Q: What does r2SCAN+U give for MnV$_{3}$Sb$_{2}$(PO$_{4}$)$_{6}$ (P1, No. 1)?
A: The ΔE$_{hull}$ is 63 meV/atom, the density is 3.58 g cm⁻³ and the ΔE$_{f}$ with SOC is -2.327 eV per atom.

Task: estimate the r2SCAN+rVV10 result for Rb$_{2}$HgTe$_{2}$ (Ibam, No. 72).
Answer: ΔE$_{hull}$ 0.0 meV/atom, cohesive energy per atom 2.39 eV per atom, density 5.08 g cm⁻³ and ΔE$_{f}$ with SOC -0.909 eV per atom